defect chalcopyrite Al2CdSe4 in I-4, biaxially strained by +0.8% in the (001) plane
functional: DFT-r2SCAN
strain normal to the (001) plane: -0.956 %

WV4 in I4/m, -1% biaxial strain in the (001) plane
functional: DFT-r2SCAN
strain normal to the (001) plane: 0.956 %

GeO4Zr in I41/amd, biaxially strained by -0.5% in the (001) plane
functional: DFT-r2SCAN
strain normal to the (001) plane: 0.342 %